DFT results

[PET-OMat-S (machine-learned potential)] tetragonal Au2In3Sb in P-4m2, no. 115: unit cell volume = 151.9 Å³, number of formula units Z = 1